CuIn$_{4}$ in P4/mmm, no. 123 / r2SCAN+rVV10 / formation enthalpy: 0.00 eV per atom